Q: What does r2SCAN give for zinc thioaluminate in Pm?
A: The energy offset between the first and second valence bands is 0.98 eV.

Task: estimate the r²SCAN+rVV10 result for cadmium(II) chloride in R3̄m.
Answer: energy offset between the first and second valence bands 0.00 eV

Task: estimate the r2SCAN result for Cs₂Sn(IO₃)₆ in R3̄.
Answer: energy offset between the first and second valence bands 0.01 eV

Task: estimate the r²SCAN+rVV10 result for Cs₂InP in Amm2.
Answer: energy offset between the first and second valence bands 0.85 eV

Q: What does r2SCAN give for Ho₄TiO₄Se₄ in C2/m?
A: The energy offset between the first and second valence bands is 0.10 eV.

Task: estimate the r2SCAN result for Co₂Sn₃S₃ in R3̄.
Answer: energy offset between the first and second valence bands 0.42 eV

Q: What does r2SCAN give for YVRh₂Sb₂ in Pmn2₁?
A: The energy offset between the first and second valence bands is 0.06 eV.

Task: estimate the r²SCAN+rVV10 result for C₃H₉ClOPdS in P2₁/c.
Answer: energy offset between the first and second valence bands 0.00 eV